{"compound": "beta-boracite (Mg3B7O13Cl)", "method": "r2SCAN", "n(B 2p) per atom summed over filled states": 1.1, "barycentre of the filled part of the B 2p band referenced to the valence band edge E_v [eV]": -5.34, "n(O 2p) per atom summed over filled states": 5.0, "barycentre of the filled part of the O 2p band referenced to the valence band edge E_v [eV]": -3.11, "n(Cl 3p) per atom summed over filled states": 5.8, "barycentre of the filled part of the Cl 3p band referenced to the valence band edge E_v [eV]": -1.09}
{"compound": "Pb2TiF8", "space_group": "C2/m, No. 12", "method": "r2SCAN", "n(Pb 6s) per atom summed over filled states": 1.9, "barycentre of the filled part of the Pb 6s band referenced to the valence band edge E_v [eV]": -4.13, "n(Pb 6p) per atom summed over filled states": 0.6, "barycentre of the filled part of the Pb 6p band referenced to the valence band edge E_v [eV]": -3.34, "n(Ti 3d) per atom summed over filled states": 1.7, "barycentre of the filled part of the Ti 3d band referenced to the valence band edge E_v [eV]": -4.19}
{"compound": "CsWH2F8", "space_group": "P-1, No. 2", "method": "r2SCAN+U", "n(Cs 5p) per atom summed over filled states": 6.0, "barycentre of the filled part of the Cs 5p band referenced to the valence band edge E_v [eV]": -7.18, "n(W 5d) per atom summed over filled states": 2.9, "barycentre of the filled part of the W 5d band referenced to the valence band edge E_v [eV]": -5.73, "n(H 1s) per atom summed over filled states": 0.2, "barycentre of the filled part of the H 1s band referenced to the valence band edge E_v [eV]": -8.68}
{"compound": "Ag2Au3Zn4", "space_group": "C2/m, No. 12", "method": "r2SCAN", "n(Ag 4d) per atom summed over filled states": 9.9, "E_F-referenced center of mass of the occupied Ag 4d partial DOS [eV]": -5.24, "n(Au 5d) per atom summed over filled states": 9.8, "E_F-referenced center of mass of the occupied Au 5d partial DOS [eV]": -4.97, "n(Zn 3d) per atom summed over filled states": 10, "E_F-referenced center of mass of the occupied Zn 3d partial DOS [eV]": -7.82}
{"compound": "Y2RuIrAl", "space_group": "Imm2, No. 44", "method": "r2SCAN", "n(Y 4d) per atom summed over filled states": 2.0, "E_F-referenced center of mass of the occupied Y 4d partial DOS [eV]": -2.44, "n(Ru 4d) per atom summed over filled states": 7.6, "E_F-referenced center of mass of the occupied Ru 4d partial DOS [eV]": -1.91, "n(Ir 5d) per atom summed over filled states": 8.1, "E_F-referenced center of mass of the occupied Ir 5d partial DOS [eV]": -2.70}
{"compound": "MgGaVO4", "space_group": "P41, No. 76", "method": "r2SCAN+U", "n(Ga 4s) per atom summed over filled states": 0.5, "barycentre of the filled part of the Ga 4s band referenced to the valence band edge E_v [eV]": -7.09, "n(Ga 4p) per atom summed over filled states": 0.7, "barycentre of the filled part of the Ga 4p band referenced to the valence band edge E_v [eV]": -5.28, "n(V 3d) per atom summed over filled states": 3.1, "barycentre of the filled part of the V 3d band referenced to the valence band edge E_v [eV]": -2.06}
{"compound": "La2Rh4BiSb3", "space_group": "P-4m2, No. 115", "method": "r2SCAN", "n(Sb 5p) per atom summed over filled states": 3.3, "E_F-referenced center of mass of the occupied Sb 5p partial DOS [eV]": -3.77}
{"compound": "Hf2ZrFe9", "space_group": "R-3m", "method": "r2SCAN", "n(Hf 5d) per atom summed over filled states": 3.2, "E_F-referenced center of mass of the occupied Hf 5d partial DOS [eV]": -2.40, "n(Zr 4d) per atom summed over filled states": 3.1, "E_F-referenced center of mass of the occupied Zr 4d partial DOS [eV]": -2.37, "n(Fe 3d) per atom summed over filled states": 6.8, "E_F-referenced center of mass of the occupied Fe 3d partial DOS [eV]": -2.46}
{"compound": "Fe2(OH)3Cl", "space_group": "C2/m", "method": "r2SCAN+U", "n(Fe 3d) per atom summed over filled states": 6.2, "barycentre of the filled part of the Fe 3d band referenced to the valence band edge E_v [eV]": -3.51, "n(O 2p) per atom summed over filled states": 5.2, "barycentre of the filled part of the O 2p band referenced to the valence band edge E_v [eV]": -4.92, "n(H 1s) per atom summed over filled states": 0.3, "barycentre of the filled part of the H 1s band referenced to the valence band edge E_v [eV]": -7.56}
{"compound": "Au3SbTe", "space_group": "R3m, No. 160", "method": "r2SCAN+rVV10", "n(Te 5s) per atom summed over filled states": 1.8, "E_F-referenced center of mass of the occupied Te 5s partial DOS [eV]": -12.03, "n(Te 5p) per atom summed over filled states": 4.3, "E_F-referenced center of mass of the occupied Te 5p partial DOS [eV]": -3.49}
{"compound": "Ru2WAl", "space_group": "P4/mmm, No. 123", "method": "r2SCAN", "n(Ru 4d) per atom summed over filled states": 7.4, "E_F-referenced center of mass of the occupied Ru 4d partial DOS [eV]": -3.22, "n(W 5d) per atom summed over filled states": 4.7, "E_F-referenced center of mass of the occupied W 5d partial DOS [eV]": -3.50, "n(Al 3p) per atom summed over filled states": 2.1, "E_F-referenced center of mass of the occupied Al 3p partial DOS [eV]": -4.26}
{"compound": "MgFeAlCr3O8", "space_group": "P1, No. 1", "method": "r2SCAN+U", "n(Fe 3d) per atom summed over filled states": 6.2, "barycentre of the filled part of the Fe 3d band referenced to the valence band edge E_v [eV]": -3.50, "n(Al 3p) per atom summed over filled states": 0.6, "barycentre of the filled part of the Al 3p band referenced to the valence band edge E_v [eV]": -5.74, "n(Cr 3d) per atom summed over filled states": 4.1, "barycentre of the filled part of the Cr 3d band referenced to the valence band edge E_v [eV]": -2.93}
{"compound": "MgNi3Ge2", "space_group": "P63/mmc, No. 194", "method": "r2SCAN", "n(Ni 3d) per atom summed over filled states": 9.0, "E_F-referenced center of mass of the occupied Ni 3d partial DOS [eV]": -2.32, "n(Ge 4s) per atom summed over filled states": 1.5, "E_F-referenced center of mass of the occupied Ge 4s partial DOS [eV]": -9.69, "n(Ge 4p) per atom summed over filled states": 3.3, "E_F-referenced center of mass of the occupied Ge 4p partial DOS [eV]": -4.43}
{"compound": "TiNbVAl", "space_group": "F-43m, No. 216", "method": "r2SCAN", "n(Al 3p) per atom summed over filled states": 2.6, "E_F-referenced center of mass of the occupied Al 3p partial DOS [eV]": -2.34}
{"compound": "La8MgHf4O20", "space_group": "Pm, No. 6", "method": "r2SCAN", "n(La 5d) per atom summed over filled states": 1.1, "barycentre of the filled part of the La 5d band referenced to the valence band edge E_v [eV]": -5.17, "n(La 4f) per atom summed over filled states": 0.2, "barycentre of the filled part of the La 4f band referenced to the valence band edge E_v [eV]": -4.20, "n(Hf 5d) per atom summed over filled states": 1.8, "barycentre of the filled part of the Hf 5d band referenced to the valence band edge E_v [eV]": -5.74}
{"compound": "CeOAt", "space_group": "P4/nmm, No. 129", "method": "r2SCAN+rVV10", "n(Ce 5d) per atom summed over filled states": 1.3, "barycentre of the filled part of the Ce 5d band referenced to the valence band edge E_v [eV]": -4.75, "n(Ce 4f) per atom summed over filled states": 1.2, "barycentre of the filled part of the Ce 4f band referenced to the valence band edge E_v [eV]": -0.41, "n(O 2p) per atom summed over filled states": 4.7, "barycentre of the filled part of the O 2p band referenced to the valence band edge E_v [eV]": -4.75}
{"compound": "K3Zn2HF6", "space_group": "I4/mmm", "method": "r2SCAN", "n(F 2p) per atom summed over filled states": 5.8, "barycentre of the filled part of the F 2p band referenced to the valence band edge E_v [eV]": -3.33}
{"compound": "Na4Np3PuS8", "space_group": "R-3m, No. 166", "method": "r2SCAN", "n(Np 6d) per atom summed over filled states": 1.9, "n(Np 5f) per atom summed over filled states": 4.2, "barycentre of the filled part of the Np 5f band referenced to the valence band edge E_v [eV]": -0.83, "n(Pu 6d) per atom summed over filled states": 2.0, "n(Pu 5f) per atom summed over filled states": 5.3, "barycentre of the filled part of the Pu 5f band referenced to the valence band edge E_v [eV]": -1.04}
{"compound": "Rh3PdGe2", "space_group": "Pmc21, No. 26", "method": "r2SCAN", "n(Rh 4d) per atom summed over filled states": 8.4, "E_F-referenced center of mass of the occupied Rh 4d partial DOS [eV]": -2.60, "n(Pd 4d) per atom summed over filled states": 9.3, "E_F-referenced center of mass of the occupied Pd 4d partial DOS [eV]": -3.24, "n(Ge 4s) per atom summed over filled states": 1.3, "E_F-referenced center of mass of the occupied Ge 4s partial DOS [eV]": -9.71}
{"compound": "Rb2NbF7", "space_group": "C2/c, No. 15", "method": "r2SCAN", "n(Rb 4p) per atom summed over filled states": 6.0, "barycentre of the filled part of the Rb 4p band referenced to the valence band edge E_v [eV]": -6.73, "n(Nb 4d) per atom summed over filled states": 2.1, "barycentre of the filled part of the Nb 4d band referenced to the valence band edge E_v [eV]": -3.34, "n(F 2p) per atom summed over filled states": 5.6, "barycentre of the filled part of the F 2p band referenced to the valence band edge E_v [eV]": -1.58}
{"compound": "RbCuFe2Cl8", "space_group": "C2/m, No. 12", "method": "r2SCAN+U+rVV10", "n(Cl 3p) per atom summed over filled states": 5.6, "barycentre of the filled part of the Cl 3p band referenced to the valence band edge E_v [eV]": -3.31}
{"compound": "ferberite (FeWO4)", "space_group": "P2/c", "method": "r2SCAN+U", "n(Fe 3d) per atom summed over filled states": 6.1, "barycentre of the filled part of the Fe 3d band referenced to the valence band edge E_v [eV]": -3.48, "n(W 5d) per atom summed over filled states": 3.0, "barycentre of the filled part of the W 5d band referenced to the valence band edge E_v [eV]": -6.00, "n(O 2p) per atom summed over filled states": 4.9, "barycentre of the filled part of the O 2p band referenced to the valence band edge E_v [eV]": -4.52}
{"compound": "Sc8CSe3S3", "space_group": "R-3m, No. 166", "method": "r2SCAN", "n(Sc 3d) per atom summed over filled states": 2.0, "E_F-referenced center of mass of the occupied Sc 3d partial DOS [eV]": -2.99, "n(C 2p) per atom summed over filled states": 3.5, "E_F-referenced center of mass of the occupied C 2p partial DOS [eV]": -2.90, "n(Se 4p) per atom summed over filled states": 4.8, "E_F-referenced center of mass of the occupied Se 4p partial DOS [eV]": -4.85}
{"compound": "La5B3O13", "space_group": "P63/m", "method": "r2SCAN", "n(La 5d) per atom summed over filled states": 1.1, "E_F-referenced center of mass of the occupied La 5d partial DOS [eV]": -2.31, "n(La 4f) per atom summed over filled states": 0.2, "E_F-referenced center of mass of the occupied La 4f partial DOS [eV]": -1.39, "n(B 2p) per atom summed over filled states": 0.9, "E_F-referenced center of mass of the occupied B 2p partial DOS [eV]": -4.27}
{"compound": "GeV(BO3)2", "space_group": "R-3", "method": "r2SCAN+U", "n(B 2p) per atom summed over filled states": 1.0, "barycentre of the filled part of the B 2p band referenced to the valence band edge E_v [eV]": -7.67, "n(O 2p) per atom summed over filled states": 4.9, "barycentre of the filled part of the O 2p band referenced to the valence band edge E_v [eV]": -5.99}
{"compound": "TiNb6Rh2", "space_group": "C2/m, No. 12", "method": "r2SCAN", "n(Ti 3d) per atom summed over filled states": 2.7, "E_F-referenced center of mass of the occupied Ti 3d partial DOS [eV]": -2.09, "n(Nb 4d) per atom summed over filled states": 4.2, "E_F-referenced center of mass of the occupied Nb 4d partial DOS [eV]": -2.19, "n(Rh 4d) per atom summed over filled states": 8.2, "E_F-referenced center of mass of the occupied Rh 4d partial DOS [eV]": -3.34}
{"compound": "RbEuO2", "space_group": "R-3m, No. 166", "method": "r2SCAN", "n(Rb 4p) per atom summed over filled states": 5.9, "barycentre of the filled part of the Rb 4p band referenced to the valence band edge E_v [eV]": -11.22, "n(Eu 5d) per atom summed over filled states": 1.2, "barycentre of the filled part of the Eu 5d band referenced to the valence band edge E_v [eV]": -2.70, "n(Eu 4f) per atom summed over filled states": 6.2, "barycentre of the filled part of the Eu 4f band referenced to the valence band edge E_v [eV]": -1.19}
{"compound": "KBiHgS3", "space_group": "P21/m, No. 11", "method": "r2SCAN+rVV10", "n(K 3p) per atom summed over filled states": 6.0, "barycentre of the filled part of the K 3p band referenced to the valence band edge E_v [eV]": -13.02, "n(Bi 6s) per atom summed over filled states": 1.9, "barycentre of the filled part of the Bi 6s band referenced to the valence band edge E_v [eV]": -9.81, "n(Bi 6p) per atom summed over filled states": 2.2, "n(Hg 5d) per atom summed over filled states": 9.9}
{"compound": "MnSn2I6", "space_group": "P-31m", "method": "r2SCAN+U+rVV10", "n(Mn 3d) per atom summed over filled states": 5.2, "barycentre of the filled part of the Mn 3d band referenced to the valence band edge E_v [eV]": -4.41, "n(Sn 5s) per atom summed over filled states": 2.0, "barycentre of the filled part of the Sn 5s band referenced to the valence band edge E_v [eV]": -5.49, "n(Sn 5p) per atom summed over filled states": 1.7, "n(I 5p) per atom summed over filled states": 5.3}
{"compound": "Sr2AgAu3Ga4", "space_group": "P-4m2, No. 115", "method": "r2SCAN", "n(Ag 4d) per atom summed over filled states": 9.8, "E_F-referenced center of mass of the occupied Ag 4d partial DOS [eV]": -5.26, "n(Au 5d) per atom summed over filled states": 9.6, "E_F-referenced center of mass of the occupied Au 5d partial DOS [eV]": -5.09, "n(Ga 4s) per atom summed over filled states": 1.4, "E_F-referenced center of mass of the occupied Ga 4s partial DOS [eV]": -6.29}
{"compound": "YAg8Al4", "space_group": "I4/mmm, No. 139", "method": "r2SCAN", "n(Y 4d) per atom summed over filled states": 2.1, "E_F-referenced center of mass of the occupied Y 4d partial DOS [eV]": -2.27, "n(Ag 4d) per atom summed over filled states": 9.8, "E_F-referenced center of mass of the occupied Ag 4d partial DOS [eV]": -5.38, "n(Al 3p) per atom summed over filled states": 2.7, "E_F-referenced center of mass of the occupied Al 3p partial DOS [eV]": -3.53}
{"compound": "SrIr2InSn", "space_group": "P4/nmm", "method": "r2SCAN", "n(Ir 5d) per atom summed over filled states": 8.3, "E_F-referenced center of mass of the occupied Ir 5d partial DOS [eV]": -2.33, "n(In 5s) per atom summed over filled states": 1.2, "E_F-referenced center of mass of the occupied In 5s partial DOS [eV]": -5.98, "n(In 5p) per atom summed over filled states": 2.1, "E_F-referenced center of mass of the occupied In 5p partial DOS [eV]": -3.42}